Simulation summary

[r2SCAN] SrSnTeO6 (P-31c): EFG tensor eigenvalue Vzz for Te = 2.70 ×10²¹ V/m², ηQ(Te) = 0.00, EFG tensor eigenvalue Vzz for O = 10.2 ×10²¹ V/m², ηQ(O) = 0.75, magnitude of CQ(O) = 6.33 MHz, maximum oxygen nuclear quadrupole resonance (NQR) frequency = 1.75 MHz